Simulation summary

formula  space group  theory  remark  result
trigonal RuMoN2  P3m1  PBE  -  unit cell volume (Z = 1) 47.81 Å³
tetragonal Ba3Mn2S7  I4/mmm  r²SCAN  -  unit cell volume (24 atoms) 568.3 Å³
rhombohedral InMo3Re3Te8  R3  r²SCAN+rVV10  -  unit cell volume (hexagonal axes, Z = 3) 1127 Å³
triclinic Sn4SbAs2  P1  HSE06  -  unit cell volume (14 atoms) 423.0 Å³
monoclinic Cu4AuSn  C2  PBEsol  -  unit cell volume (Z = 2) 167.9 Å³; volume per atom 13.99 Å³
orthorhombic lithium metaborate  P2_12_12_1  r²SCAN  -  unit cell volume (48 atoms) 345.6 Å³
rock-salt strontium polonide  -  r²SCAN  -  unit cell volume 322.4 Å³; number of atoms in the cell 8
L10 MnNi  P4/mmm  PBE  doubtful: the run may have ended in a false, metastable or unconverged electronic or spin state  unit cell volume (2 atoms) 23.32 Å³
AgAlCl4  P-1  PBE+D3(BJ)  -  unit cell volume 134.7 Å³; number of formula units Z 1
monoclinic TbBiV2W2O12  P2_1  r²SCAN+U  -  unit cell volume 430.2 Å³; number of atoms in the cell 36
monoclinic FePd2Ni6  C2/m  MACE-MPA-0 (machine-learned potential)  -  unit cell volume 218.6 Å³; number of atoms in the cell 18; volume per atom 12.15 Å³
tetragonal K2MgBr2Cl2  I4/mmm  r²SCAN+SOC  -  unit cell volume 405.0 Å³; number of atoms in the cell 14
tetragonal Li3WO3F3  I4/mmm  r²SCAN+rVV10  -  unit cell volume (40 atoms) 382.8 Å³
rhombohedral BiAlO3  R3m  SevenNet-0 (machine-learned potential)  -  unit cell volume (hexagonal axes) 171.8 Å³; number of atoms in the cell 15
rhombohedral LiMg5O3F5  R3m  PBEsol  -  unit cell volume (hexagonal axes, 42 atoms) 464.8 Å³
monoclinic Ba2SrIn2As4  C2/m  r²SCAN  -  unit cell volume (18 atoms) 547.6 Å³
cubic KBaPdTaO6  F-43m  r²SCAN+rVV10  -  unit cell volume (Z = 4) 505.6 Å³
LuTlAsCl  R3m  PBE+D3(BJ)  -  unit cell volume (hexagonal axes, 12 atoms) 336.4 Å³; volume per atom 28.03 Å³
Fe2SnSi  P-6m2  PBEsol  -  unit cell volume (12 atoms) 174.4 Å³; volume per atom 14.54 Å³
SnO2  I-4  MACE-MPA-0 (machine-learned potential)  -  unit cell volume (24 atoms) 588.2 Å³
tetragonal Cu2Mn2AsSb  P4mm  PBEsol  not the ground state  unit cell volume (6 atoms) 91.10 Å³; volume per atom 15.18 Å³
Bi4AsSe4Br  C2/m  PET-OMat-S+D3(BJ) (machine-learned potential)  -  unit cell volume (20 atoms) 573.9 Å³
ScAuTe2  R-3m  BLYP  -  unit cell volume (hexagonal axes) 428.7 Å³; number of formula units Z 3
tetragonal NbRu4Zn2Ge  P4/mmm  rSCAN  -  unit cell volume (8 atoms) 112.0 Å³; volume per atom 13.99 Å³
triclinic niobium(V) oxide  P-1  HSE06+D3  -  unit cell volume (Z = 1) 92.62 Å³; volume per atom 13.23 Å³
hexagonal VNiAs  P-62m  r²SCAN  -  unit cell volume 114.9 Å³; number of formula units Z 3
orthorhombic zinc tin nitride  Pna2_1  HSEsol  -  unit cell volume (Z = 4) 210.1 Å³
trigonal K3BrI2  P-3m1  MACE-MPA-0 (machine-learned potential)  -  unit cell volume 259.7 Å³; number of formula units Z 1; volume per atom 43.28 Å³
trigonal SrLaAg2Ga2  P-3m1  HSE06  doubtful: it relaxed to a cell whose proportions differ from the given one's by over 8%  unit cell volume (Z = 1) 152.5 Å³
Ba2MgPd  R3m  r²SCAN  -  unit cell volume (hexagonal axes) 495.0 Å³; number of formula units Z 3; volume per atom 41.25 Å³
minium (lead(II,IV) oxide)  -  r²SCAN  -  unit cell volume (Z = 4) 525.6 Å³; volume per atom 18.77 Å³
rhombohedral Ti5Ga2C3  R-3m  PBEsol  -  unit cell volume (hexagonal axes, Z = 3) 380.4 Å³; volume per atom 12.68 Å³